Simulation summary

tetragonal Rh4FeTi5 (P4/mmm) / r2SCAN meta-GGA / volume of the conventional unit cell 144.7 Å³ / number of formula units Z 1
monoclinic Sn6Ge7Pb3 (Pm) / GGA-PBEsol / volume of the conventional unit cell (Z = 1) 484.6 Å³
tetragonal AlRh4Mg2Si (P4/mmm) / HSE06 hybrid DFT / volume of the conventional unit cell (Z = 1) 106.6 Å³ / volume per atom 13.33 Å³
orthorhombic SnMgCSe (Pmm2) / GGA-PBEsol / volume of the conventional unit cell (Z = 1) 82.60 Å³
cubic Pd4EuK (F-43m) / r2SCAN meta-GGA / volume of the conventional unit cell 470.6 Å³ / number of atoms in the cell 24
YAg (Pm-3m) / WC / volume of the conventional unit cell (2 atoms) 45.62 Å³
orthorhombic Mo5W3 (Fmmm) / HSE06 hybrid DFT / volume of the conventional unit cell 498.3 Å³ / number of atoms in the cell 32 / volume per atom 15.57 Å³
monoclinic PbGeSi (Cm) / r2SCAN meta-GGA / volume of the conventional unit cell (24 atoms) 650.7 Å³
4H-Ge (P63/mmc) / MACE-MPA-0 (machine-learned potential) / volume of the conventional unit cell (8 atoms) 188.0 Å³
monoclinic TiHfSi4 (C2/m) / r2SCAN meta-GGA / volume of the conventional unit cell 179.8 Å³ / number of formula units Z 2
cubic HfMgF6 (Fm-3m) / PBE0 / volume of the conventional unit cell 507.5 Å³ / number of formula units Z 4
LiBaAs7 (Ama2) / r2SCAN+rVV10 / volume of the conventional unit cell 992.5 Å³ / number of atoms in the cell 36 / volume per atom 27.57 Å³
orthorhombic NiSi (Pmmn) / r2SCAN meta-GGA / volume of the conventional unit cell 45.28 Å³ / number of formula units Z 2
SrRh2Ga2 (Fddd) / PET-OMat-S (machine-learned potential) / volume of the conventional unit cell (40 atoms) 839.8 Å³
orthorhombic GaPtMo (Cmmm) / PET-OMat-S (machine-learned potential) / volume of the conventional unit cell 186.2 Å³ / number of atoms in the cell 12
triclinic C2H8Cl2N4Se2Zn (P-1) / HSE06+D3 / volume of the conventional unit cell (Z = 2) 550.3 Å³
monoclinic Al2SeSCl2 (Pm) / rVV10 / volume of the conventional unit cell (Z = 1) 149.4 Å³
SnSi3Ge4 (Pmm2) / GGA-PBEsol / volume of the conventional unit cell 183.9 Å³ / number of atoms in the cell 8
tetragonal GaMgAgTe3 (I-42d) / r2SCAN meta-GGA / volume of the conventional unit cell (48 atoms) 1521 Å³
rhombohedral VTiAl2O6 (R-3) / r2SCAN meta-GGA / volume of the conventional unit cell (hexagonal axes, 60 atoms) 564.6 Å³
monoclinic GaInSSe2 (Cc) / DFT-LDA / volume of the conventional unit cell (Z = 4) 578.6 Å³
LiRhF6 (R-3) / SevenNet-l3i5 (machine-learned potential) / volume of the conventional unit cell (hexagonal axes) 327.9 Å³ / number of formula units Z 3 / volume per atom 13.66 Å³
cubic Hg3BeS4 (P-43m) / GGA-PBEsol / volume of the conventional unit cell (Z = 1) 176.4 Å³
tetragonal AlNi2Mo (P4/mmm) / PET-OMAD-S (machine-learned potential) / volume of the conventional unit cell 48.74 Å³ / number of formula units Z 1